At the r2SCAN level, sulvanite-type VCu3Te4 (space group #215) shows a volume of the conventional unit cell (8 atoms) of 206.1 Å³ and a volume per atom of 25.76 Å³.

At the HSE06 level, Mn6SiGe2 (space group #189) (remark: doubtful) shows a unit cell volume of 142.4 Å³ and a number of atoms in the cell of 9.

At the GFN1-xTB (tight binding) level, h-BN (space group #194) shows a unit cell volume of 37.26 Å³ and a number of atoms in the cell of 4.

At the PBEsol+D3(BJ) level, Si6SnC5 (space group #157) shows a cell volume V of 147.9 Å³ and a number of atoms in the cell of 12.

At the HSE06 level, Ga2In2TeSe3Cl4 (space group #1) shows a unit cell volume (Z = 1) of 381.6 Å³.

According to r2SCAN, RhGaGe (rhodium gallium germanide) (space group #46) has a unit-cell volume of 187.8 Å³ and a number of atoms in the cell of 12.

According to MACE-MPA-0 (machine-learned potential), intermetallic YRu4Sn6 (space group #121) has a conventional cell volume of 471.4 Å³ and a number of formula units Z of 2.

According to r2SCAN, intermetallic Ca2Pd2Ga (space group #15) has a unit cell volume (Z = 4) of 426.6 Å³ and a volume per atom of 21.33 Å³.

According to HSEsol, CuMg2InS4 (copper magnesium indium sulfide) (space group #31) has a cell volume of 345.3 Å³, a number of atoms in the cell of 16 and a volume per atom of 21.58 Å³.

According to PBEsol, In6GaP5As2 (space group I4mm) has a cell volume of 577.3 Å³, a number of formula units Z of 2 and a volume per atom of 20.62 Å³.

According to r2SCAN+rVV10, Na2CdF4 (sodium cadmium fluoride) (space group #55) has a volume of the conventional unit cell (14 atoms) of 184.2 Å³.

According to MACE-MPA-0 (machine-learned potential), Zr12Cu3Ni (space group I4/mmm) has a conventional cell volume (32 atoms) of 647.3 Å³.

At the vdW-DF3-opt2 level, AuBe5-type Ni5Zr shows a unit-cell volume of 294.5 Å³ and a number of formula units Z of 4.

At the r2SCAN level, Al2Ti5C3 MAX phase shows a volume of the unit cell (hexagonal axes, Z = 3) of 394.5 Å³ and a volume per atom of 13.15 Å³.

According to EAM (force field), intermetallic Fe4Pt (space group #87) has a unit-cell volume of 115.1 Å³ and a number of atoms in the cell of 10.

According to LDA, ordered In0.75Ga0.25P (space group #115) has a unit-cell volume (8 atoms) of 186.6 Å³.